Simulation summary

We ran r2SCAN on monoclinic Ag₂Pb₂Se₃ (C2/m) and found that its mean distance from the Ag site to its 6 nearest neighbours is 2.761 Å.